First-principles data

Cs$_3$AgO$_2$ [Pnnm] by r²SCAN+rVV10 → unit cell volume (12 atoms) 336.4 Å³